Calculated properties

Within r2SCAN+rVV10, GeAs (R3m) is found to have a B/G ratio of 1.42, a longitudinal wave velocity of 3.72 km s⁻¹, a shear wave velocity of 2.24 km s⁻¹, a Debye-averaged speed of sound of 2.48 km s⁻¹, a T_Debye of 255 K and a minimum lattice contribution to the thermal conductivity of 0.55 W m-1 K-1.
Within r²SCAN, Sr3As2O8 (R-3m) is found to have a rigidity modulus of 44 GPa and an E-modulus of 115 GPa.
In2AgMg9 (P4/mmm) was studied in r²SCAN, where its real relative permittivity (n² − k²) at 633 nm equals -30 and its imaginary part of the relative permittivity at 633 nm equals 13.
ZnTi2N (R-3m) was studied in r²SCAN, where its nearest-neighbour bond length d(Ti–N) equals 2.07 Å and its nearest-neighbour bond length d(Ti–Zn) equals 2.79 Å.
Hf3TiRh4Si4 (Cc) was studied in GGA-PBEsol, where its enthalpy of formation equals -1.09 eV per atom.
Within r²SCAN, Pt4HfYSi2 (Amm2) is found to have a reflectance at a wavelength of 450 nm of 50 %, a reflectance at a wavelength of 550 nm of 50 %, a reflectance at a wavelength of 633 nm of 47 % and a reflectance at a wavelength of 650 nm of 47 %.
Within HSE06, RbLaIn2Cl6 (R3) (+1.6% biaxial strain in the (10-10) plane, other dimensions held) is found to have a calculated VBM–CBM gap of 4.50 eV.
The (010) surface of Sr4LaO(BO3)3 (Cm) was studied in r2SCAN+rVV10 (remark: from the mean of two faces 0.4 eV apart; a learned potential puts a cut that couldn't be used 0.27 J/m² lower), where its surface semilocal EA equals 0.89 eV and its surface semilocal ionization energy equals 5.46 eV.
Ba2SeS2 (C2/m) was studied in GGA-PBEsol, where its calculated minimum direct band gap equals 1.690 eV.
double perovskite TaScSr2O6 (P2_1/c) (evaluated at temperature T = 300 K) was studied in r²SCAN, where its cubic-to-harmonic force ratio in percent at classical thermal displacements equals 14, its 100 × τ_4ph⁻¹/τ_total⁻¹ for heat-carrying modes equals 12 and its coherences' conductivity κ_C as a percentage of total lattice thermal conductivity equals 17.
Within r²SCAN, Ti4BiN2S (P-6m2) is found to have a CIELAB lightness L* of 78, an a* of 3, a CIELAB b* of 1 and a CIELAB chroma C* of 3.
Within r²SCAN, HfHo2S5 (Pnma) (evaluated at temperature T = 300 K) is found to have a cubic-to-harmonic force ratio in percent at classical thermal displacements of 15, a 100 × τ_4ph⁻¹/τ_total⁻¹ for heat-carrying modes of 4 and a coherences' conductivity κ_C as a percentage of total lattice thermal conductivity of 9.
Mg2Co2Si (P4/mbm) was studied in r²SCAN, where its Co quadrupolar coupling magnitude equals 53.8 MHz, its highest nuclear quadrupole resonance frequency of cobalt equals 11.3 MHz, its silicon electric field gradient (V_zz) equals 5.98 ×10²¹ V/m² and its EFG asymmetry parameter η at the Si site equals 0.00.
Within r2SCAN+rVV10, the (001) face of RuBaGe (P4/nmm) (outermost layer Ba, subsurface Ge) is found to have a surface energy of 0.24 J/m^2.
Within r²SCAN, In2Au10Sr (Fmmm) is found to have a C_abs/V of a small sphere in water (400–700 nm) of 24 μm²/μm³ and a C_abs/V of a small sphere in water (700–1350 nm) of 2.8 μm²/μm³.
Ba2Sb (Fm-3m) was studied in LDA, where its elastic constant C44 equals 5.67 GPa, its Hill-averaged Poisson ratio equals 0.375, its aggregate compressional wave velocity V_P equals 2.788 km s⁻¹, its isotropic aggregate V_S equals 1.245 km s⁻¹ and its Debye characteristic temperature from elastic data equals 119.2 K.
Within HSE06+D3(BJ), C8H18N2Te4 (C2/m) (pressurized to 2 GPa) is found to have a calculated VBM–CBM gap of 0.82 eV.
Within HSE06 + SOC, electrons in the conduction band of PbFCl-type YSF is found to have a Seebeck coefficient α for a doping density of 1e+18/cm³ at 300 K of -385 μV/K, a Seebeck coefficient α for a doping density of 1e+19/cm³ at 300 K of -196 μV/K and a Seebeck coefficient α for a doping density of 1e+20/cm³ at 300 K of -59 μV/K.
Pd2CoTe6 (P-31m) was studied in r2SCAN+rVV10, where its Co-3d N(E_F) per eV per Co atom equals 0.33, its Pd-4d N(E_F) per eV per Pd atom equals 0.21, its Te-5s N(E_F) per eV per Te atom equals 0.023 and its Te-5p N(E_F) per eV per Te atom equals 0.34.
Within r²SCAN, Sr4Pd3Sn (Pmm2) is found to have a Sr-4d N(E_F) per eV per Sr atom of 0.45, a Pd-4d N(E_F) per eV per Pd atom of 0.16, a Sn-5s N(E_F) per eV per Sn atom of 0.018 and a Sn-5p N(E_F) per eV per Sn atom of 1.05.
Within r²SCAN, Mn2FeNiN (P4/mmm) is found to have a manganese electric field gradient (V_zz) of -5.42 ×10²¹ V/m², an EFG asymmetry parameter η at the Mn site of 0.26, a Mn quadrupolar coupling magnitude of 43.3 MHz, a highest nuclear quadrupole resonance frequency of manganese of 12.8 MHz, an iron electric field gradient (V_zz) of -7.78 ×10²¹ V/m² and an EFG asymmetry parameter η at the Fe site of 0.00.
ZnBa2SeO6 (Fm-3m) (+1.2% biaxial strain parallel to (001)) was studied in PET-MAD-S 1.6+D3(BJ) (machine-learned potential) (remark: without LO-TO splitting), where its ω_max(Γ) equals 622 cm-1.
Within r2SCAN+U, FeNiO3 (R3) (evaluated at temperature T = 300 K) is found to have a frequency at 50% cumulative lattice thermal conductivity of 86 cm-1 and a frequency at 90% cumulative lattice thermal conductivity of 188 cm-1.
Within r2SCAN+rVV10 and HSE06, Na6MnTe4 (P63mc) is found to have a maximum thickness-shear electromechanical coupling coefficient k² of 6.2 %, a highest e_31,f under substrate clamping of 0.32 C m⁻² and an energy harvesting figure of merit in the optimum orientation of 1.2 GPa.